- Cu<sub>2</sub>GeSeTe<sub>2</sub> (Imm2): PET-OMat-S (machine-learned potential) unit cell volume 308.6 Å³, number of formula units Z 2, volume per atom 25.72 Å³
- Mg<sub>7</sub>S<sub>4</sub>Se<sub>3</sub> (R3m): optB88-vdW volume of the unit cell (hexagonal axes, Z = 3) 1047 Å³, volume per atom 24.93 Å³
- Cr<sub>4</sub>RuPt (F-43m): r2SCAN unit-cell volume 294.5 Å³, number of atoms in the cell 24
- CuIn<sub>3</sub>Te<sub>5</sub> (Cc): r2SCAN+rVV10 volume of the conventional unit cell (Z = 4) 1187 Å³
- TaRu<sub>2</sub>Al (P4/mmm): PET-OMAD-S (machine-learned potential) unit cell volume 57.36 Å³, number of formula units Z 1
- rutile WO2 (P42/mnm): PBEsol cell volume V (Z = 2) 65.85 Å³
- Zr3Pd (Pm-3n): PET-OMat-S (machine-learned potential) cell volume 165.3 Å³, number of formula units Z 2
- kotulskite (palladium monotelluride): MACE-MPA-0 (machine-learned potential) cell volume V 89.61 Å³, number of atoms in the cell 4
- Ta6Mo (R-3): r2SCAN+rVV10 conventional cell volume (hexagonal axes, Z = 3) 367.4 Å³
- Ca<sub>2</sub>CrOF<sub>6</sub> (Cc): PBE+U cell volume 510.4 Å³, number of atoms in the cell 40
- SrAl<sub>2</sub>TeO<sub>6</sub> (C2/c): r2SCAN unit cell volume (40 atoms) 557.6 Å³
- Sr<sub>5</sub>As<sub>2</sub>S<sub>2</sub> (Pmc2<sub>1</sub>): r2SCAN cell volume V (72 atoms) 2181 Å³